Computed values

Within r²SCAN, Ba4O3F (Pm-3m) is found to have a volume of the unit cell of 168.9 Å³ and a number of formula units Z of 1.